[PET-MAD-S 1.6+D3(BJ) (machine-learned potential)] MgHg5S3Se3 (P3m1, no. 156): formation energy = -0.47 eV per atom
[r²SCAN] CaLa3Au4 (I4/mmm, no. 139): formation energy = -0.85 eV per atom
[r²SCAN] Mn5PdPt4 (Pmmm, no. 47): formation energy = -0.72 eV per atom
[mBEEF] Hg4BeS4Se (R3m, no. 160): formation energy = -0.27 eV per atom